First-principles data

formula  space group  functional  result  observed
ZrTeS4  P2/m, No. 10  r2SCAN+rVV10  energy above the convex hull 104 meV/atom; atomization energy per atom 4.32 eV/atom; ρ 4.02 g/cm³; SOC-corrected formation energy -0.848 eV/atom  -
Cu2ZnSiSe4  Pmn21  DFT-r2SCAN  energy above the convex hull 4 meV/atom; atomization energy per atom 3.49 eV/atom; ρ 5.27 g/cm³  density 5.25 g/cm³ (orthorhombic, calculated from lattice parameters)
Mg30CoVO32  P4/mmm, No. 123  r2SCAN+U  energy above the convex hull 18 meV/atom; ρ 3.75 g/cm³  -
Cs4PbNp3O12  Im-3m  r2SCAN+U  energy above the convex hull 24 meV/atom; ρ 7.83 g/cm³  -